Calculated properties

Crystal & Symmetry & Functional & Remark & Result \\
\hline
iron cobalt antimonide (Fe$_4$CoSb$_4$) & I4/m & r²SCAN & - & unit cell volume 338.5 Å³; number of formula units Z 2 \\
rock-salt HfC & Fm-3m & DFT-LDA & - & unit cell volume (Z = 4) 95.96 Å³ \\
Y$_4$AsS$_3$ & Pm-3m & r²SCAN & - & unit cell volume 176.2 Å³; number of formula units Z 1 \\
gold lead silicide (Au$_8$PbSi) & P-42m & r²SCAN & - & unit cell volume (Z = 1) 202.8 Å³; volume per atom 20.28 Å³ \\
triple perovskite barium cobalt tantalate & - & GGA-PBEsol & - & unit cell volume (15 atoms) 200.1 Å³ \\
LaAsO4 & I41/a & r²SCAN & - & unit cell volume 320.2 Å³; number of atoms in the cell 24 \\
defect stannite cadmium indium telluride & - & GGA-PBEsol & - & unit cell volume 480.7 Å³; number of atoms in the cell 14 \\
calcium pyroniobate & P-1 & r²SCAN & - & unit cell volume 325.4 Å³; number of formula units Z 2; volume per atom 14.79 Å³ \\
C$_{14}$H$_{16}$O$_4$S & P-1 & r²SCAN+rVV10 & - & unit cell volume (Z = 2) 618.1 Å³ \\
Ca$_3$GeO & Imma & GGA-PBEsol & - & unit cell volume (Z = 4) 408.0 Å³ \\
Ni3B & R-3c & SevenNet-0 (machine-learned potential) & - & unit cell volume (hexagonal axes) 239.6 Å³; number of formula units Z 6 \\
Ta-Ag-Cu compound Ta$_2$AgCu & P4mm & TM & doubtful: the cell isn't fully relaxed & unit cell volume (Z = 1) 64.59 Å³; volume per atom 16.15 Å³ \\
Ni-Cu compound NiCu & C2/m & SevenNet-0 (machine-learned potential) & - & unit cell volume 44.75 Å³; number of formula units Z 2 \\
BaCu4N2 & R-3m & r²SCAN & - & unit cell volume (hexagonal axes) 340.6 Å³; number of atoms in the cell 21 \\
yttrium(III) oxide & R-3c & GGA-PBE & - & unit cell volume (hexagonal axes) 443.4 Å³; number of formula units Z 6 \\
In$_4$BPAs$_4$ & Imm2 & GGA-PBEsol & - & unit cell volume (Z = 2) 485.6 Å³ \\
HfO2 & P42/nmc & r²SCAN+SOC & - & unit cell volume 66.52 Å³; number of formula units Z 2 \\
Lu$_2$NBi & P4/nmm & r²SCAN & - & unit cell volume 174.4 Å³; number of atoms in the cell 8 \\
potassium gold copper arsenide (K$_4$AuCuAs$_2$) & C2/m & HSE & - & unit cell volume (16 atoms) 465.4 Å³ \\
Ge$_3$C & P3m1 & DFT-LDA & - & unit cell volume (4 atoms) 66.40 Å³ \\
Cs2LiSbI6 & Fm-3m & GGA-PBEsol & - & unit cell volume (40 atoms) 1638 Å³ \\
Eu2BiVO6 & Cmc21 & r²SCAN & - & unit cell volume (Z = 4) 626.4 Å³; volume per atom 15.66 Å³ \\
Mg-Ag-Zn compound Mg$_6$AgZn$_3$ & P6$_3$mc & r²SCAN & - & unit cell volume 385.6 Å³; number of formula units Z 2 \\
aluminum germanide (Al$_2$Ge$_3$) & Fmmm & HSE12s & - & unit cell volume 353.8 Å³; number of atoms in the cell 20 \\
ZrTa5Al3C3 & Cm & r²SCAN & - & unit cell volume 352.6 Å³; number of atoms in the cell 24 \\
Sr7CrTa4V4O24 & Pc & r²SCAN+U & - & unit cell volume 1000 Å³; number of atoms in the cell 80; volume per atom 12.50 Å³ \\
PbBe$_3$S$_3$Se & Pmm2 & r²SCAN & - & unit cell volume (8 atoms) 152.2 Å³; volume per atom 19.02 Å³ \\
Ti-V-Mo-Pt compound TiVMoPt & F-43m & SG4 & - & unit cell volume (Z = 4) 231.5 Å³; volume per atom 14.47 Å³ \\
zirconium tin oxide (Zr$_3$SnO$_8$) & P-43m & TM & - & unit cell volume (Z = 1) 135.8 Å³ \\
Nb-Mo compound NbMo$_7$ & P4/mmm & GGA-PBEsol & - & unit cell volume 124.4 Å³; number of atoms in the cell 8 \\
Pd-Au compound Pd$_2$Au & I4/mmm & OFR2 & - & unit cell volume 92.62 Å³; number of atoms in the cell 6 \\
Ba$_3$SrN$_2$Br$_2$ & Pm & GGA-PBEsol & - & unit cell volume 216.9 Å³; number of formula units Z 1; volume per atom 27.12 Å³ \\